A disordered solid solution of Y0.625Gd0.375VO3 in Pnma, no. 62 was studied in r2SCAN+U, where its mean sizes of spin moments in atomic spheres (Gd) equals 6.83 μB and its mean sizes of spin moments in atomic spheres (V) equals 1.52 μB.
A disordered solid solution of Y1.833Gd1.167GaO6 in Cmc21, no. 36 was studied in DFT (r2SCAN), where its mean sizes of spin moments in atomic spheres (Gd) equals 6.84 μB.
Within r2SCAN+rVV10, a disordered solid solution of Rh0.375Cd0.625Se in P63mc, no. 186 (remark: The cell didn't keep the structure that is given, since its atoms moved up to 0.9 Å from their sites, so its values are those of a distorted form) is found to have a mean sizes of spin moments in atomic spheres (Rh) of 0.08 μB.
A disordered solid solution of Ca0.75Y0.25TiO3 in Pnma, no. 62 was studied in r2SCAN+U, where its mean sizes of spin moments in atomic spheres (Ti) equals 0.18 μB.
Within r2SCAN+U, a disordered solid solution of Mg0.25Ni0.75PdF6 in R-3, no. 148 is found to have a mean sizes of spin moments in atomic spheres (Ni) of 1.73 μB.